Calculated properties

NiSeO4 (space group Cmcm) by r²SCAN+rVV10 -> volume of the unit cell 272.6 Å³, number of atoms in the cell 24
SnHfO3 (space group R-3, no. 148) by rev-vdW-DF2 -> volume of the unit cell (hexagonal axes) 517.3 Å³, number of atoms in the cell 30
Ba2LaAsO6 (space group C2/m, no. 12) by r²SCAN+D3(BJ)-ATM -> volume of the unit cell (Z = 2) 295.5 Å³
Ca2MgAsBi (space group Cmc21) by DFT-PBEsol -> volume of the unit cell 559.1 Å³, number of formula units Z 4